Within HSE06+D3, C₃₂H₂₂O₂ (P2₁/c, monoclinic) (at 2 GPa) is found to have a maximum first-shell bond length around oxygen of 1.364 Å and a volumetric change of -11.86 %.

Within r2SCAN+D3(BJ), C₂H₄O₂SSe (Pc, monoclinic) (at 3 GPa) is found to have a maximum first-shell bond length around oxygen of 1.447 Å and a volumetric change of -11.80 %.